With r²SCAN+rVV10, we obtain for the lithium magnesium bromide LiMgBr₃ (space group R3̄) a Raman shift of the strongest line above 50 cm⁻¹ of 147 1/cm, a Raman efficiency of the most intense line above 50 cm⁻¹ of 64.5 10⁻⁹ per cm and steradian, a total Raman scattering efficiency above 50 cm⁻¹ (excluding LO modes) of 85.9 10⁻⁹ per cm and steradian, an area of the most intense Raman band as a percentage of the total spectral area of 75 % and a maximum zone-center phonon frequency without the nonanalytic correction of 308 1/cm.